First-principles data

- Ag₂ZnSnS₄ (space group I4̄2m), holes in the valence band: HSE06+SOC maximum PF/τ at 300 K 10 ×10¹⁰ W/(m K² s), maximum PF/τ at 600 K 31 ×10¹⁰ W/(m K² s), maximum PF/τ at 900 K 51 ×10¹⁰ W/(m K² s)
- Cd₂SeS (space group P3m1), holes in the valence band: r2SCAN+SOC maximum PF/τ at 300 K 5.7 ×10¹⁰ W/(m K² s), maximum PF/τ at 600 K 18 ×10¹⁰ W/(m K² s), maximum PF/τ at 900 K 37 ×10¹⁰ W/(m K² s)
- perovskite NaMgH₃, holes in the valence band: r2SCAN+SOC peak relaxation-time-normalized power factor at 300 K with S at least 100 μV K⁻¹ in absolute value 5.7 ×10¹⁰ W/(m K² s)
- Mg₃Nb₂O₈ (space group Cmce), holes in the valence band: HSE06+SOC maximum PF/τ at 300 K 11 ×10¹⁰ W/(m K² s), maximum PF/τ at 600 K 16 ×10¹⁰ W/(m K² s), maximum PF/τ at 900 K 16 ×10¹⁰ W/(m K² s)
- Ba₃ZnPtO₆ (space group R3̄c), holes in the valence band: r2SCAN+SOC maximum PF/τ at 300 K 12 ×10¹⁰ W/(m K² s), maximum PF/τ at 600 K 12 ×10¹⁰ W/(m K² s), maximum PF/τ at 900 K 11 ×10¹⁰ W/(m K² s)
- Sr₃Y₂O₆ (space group I4/mmm), holes in the valence band: r2SCAN+SOC peak relaxation-time-normalized power factor at 300 K with S at least 100 μV K⁻¹ in absolute value 6.0 ×10¹⁰ W/(m K² s)
- Na₂SnGe₂O₆(OH)₂ (space group P1̄), free carriers (electrons): r2SCAN+SOC maximum PF/τ at 300 K 2.7 ×10¹⁰ W/(m K² s), maximum PF/τ at 600 K 7.2 ×10¹⁰ W/(m K² s), maximum PF/τ at 900 K 12 ×10¹⁰ W/(m K² s)
- CaCuAs (space group P6₃/mmc), free carriers (electrons): r2SCAN+SOC (remark: The undoped crystal's own electrons and holes change the coefficient by 10 μV/K or more up to 10¹⁹ per cm³ at 300 K, up to 10²⁰ at 600 K and up to 10²⁰ at 900 K, and the second set's often at heavier doping and lower temperature too. Those values, of which some even have their sign reversed, hang on the gap, and on giving electrons and holes the same relaxation time. r2SCAN usually makes a gap too narrow. HSE06 gives these bands a gap of 0.48 eV) maximum PF/τ at 300 K 26 ×10¹⁰ W/(m K² s), maximum PF/τ at 600 K 81 ×10¹⁰ W/(m K² s), maximum PF/τ at 900 K 120 ×10¹⁰ W/(m K² s)
- Ba₂YO₃F (space group P4/nmm), free carriers (electrons): HSE06+SOC maximum PF/τ at 300 K 4.0 ×10¹⁰ W/(m K² s), maximum PF/τ at 600 K 8.9 ×10¹⁰ W/(m K² s), maximum PF/τ at 900 K 15 ×10¹⁰ W/(m K² s)
- Na2MgSi5O12 (space group P2/c), electrons: HSE06+SOC maximum PF/τ at 300 K 2.8 ×10¹⁰ W/(m K² s), maximum PF/τ at 600 K 7.5 ×10¹⁰ W/(m K² s), maximum PF/τ at 900 K 14 ×10¹⁰ W/(m K² s)
- BaLaAuTeSe₂ (space group Cmcm), holes in the valence band: HSE06+SOC maximum PF/τ at 300 K 5.7 ×10¹⁰ W/(m K² s), maximum PF/τ at 600 K 13 ×10¹⁰ W/(m K² s), maximum PF/τ at 900 K 20 ×10¹⁰ W/(m K² s)
- Li₂O₂ (space group Pnma), free carriers (electrons): HSE06+SOC maximum PF/τ at 300 K 72 ×10¹⁰ W/(m K² s), maximum PF/τ at 600 K 150 ×10¹⁰ W/(m K² s), maximum PF/τ at 900 K 200 ×10¹⁰ W/(m K² s)
- thortveitite-type Sc₂Ge₂O₇, free carriers (electrons): r2SCAN+SOC peak relaxation-time-normalized power factor at 300 K with S at least 100 μV K⁻¹ in absolute value 8.4 ×10¹⁰ W/(m K² s)
- RbK₂PdF₅ (space group P4/mbm), free carriers (electrons): r2SCAN+SOC (remark: The electrons are so heavy that they may hop rather than move in bands, which the calculation assumes) maximum PF/τ at 300 K 3.3 ×10¹⁰ W/(m K² s), maximum PF/τ at 600 K 1.9 ×10¹⁰ W/(m K² s), maximum PF/τ at 900 K 1.3 ×10¹⁰ W/(m K² s)
- YAg₂ScO₄ (space group P3̄m1), free carriers (electrons): HSE06+SOC maximum PF/τ at 300 K 4.0 ×10¹⁰ W/(m K² s)
- WMoS₄ (space group P6̄m2), free carriers (electrons): HSE06+SOC peak relaxation-time-normalized power factor at 300 K with S at least 100 μV K⁻¹ in absolute value 9.8 ×10¹⁰ W/(m K² s)